Simulation summary

crystal  symmetry  functional  remark  result
AgCoF4  Cmmm  MACE-MPA-0 (machine-learned potential)  not the ground state  unit-cell volume 175.9 Å³; number of formula units Z 2; volume per atom 14.65 Å³
BaRh2S6  P-31m  r²SCAN  -  unit-cell volume 188.9 Å³; number of atoms in the cell 9
KCrF3  I4/mcm  r²SCAN  -  unit-cell volume (Z = 4) 291.8 Å³
Zn4SnPbTe8  Amm2  GGA-PBEsol  -  unit-cell volume 863.7 Å³; number of atoms in the cell 28
CsB4CN3  P63/mmc  r²SCAN  -  unit-cell volume (Z = 2) 272.3 Å³; volume per atom 15.13 Å³
Ti3Ru4Ir  R-3m  GGA-PBEsol  -  unit-cell volume (hexagonal axes, Z = 3) 338.0 Å³
Ba2MnZrS6  P21/c  r²SCAN  -  unit-cell volume 461.8 Å³; number of formula units Z 2; volume per atom 23.09 Å³
BeAu2SnS4  I-4  optB88-vdW  -  unit-cell volume 340.9 Å³; number of atoms in the cell 16
NaSrCaInBr6  R3  LDA  doubtful: it relaxed to a cell whose proportions differ from the given one's by over 8%  unit-cell volume (hexagonal axes) 916.3 Å³; number of atoms in the cell 30; volume per atom 30.54 Å³
Ta2GaC  R3m  GGA-PBEsol  -  unit-cell volume (hexagonal axes, 12 atoms) 167.5 Å³
ScPaS4  C2/m  r²SCAN+rVV10  -  unit-cell volume (Z = 2) 300.6 Å³
SrMg3Hg  P4/nmm  r²SCAN  -  unit-cell volume (Z = 2) 265.7 Å³
Sr2Pt  Fm-3m  r²SCAN  -  unit-cell volume (12 atoms) 397.3 Å³; volume per atom 33.11 Å³
SnHf2SiO8  Imm2  MACE-MPA-0 (machine-learned potential)  -  unit-cell volume 275.8 Å³; number of atoms in the cell 24
CuInI4  I-4  r²SCAN+rVV10  -  unit-cell volume 449.9 Å³; number of atoms in the cell 12
MgIn2Te4  P-42m  MS2  -  unit-cell volume 246.4 Å³; number of atoms in the cell 7